First-principles data

We ran r²SCAN+rVV10 on Ba2AgFeS4 [P21/m] and found that its net magnetisation is 0.00 μB per formula unit.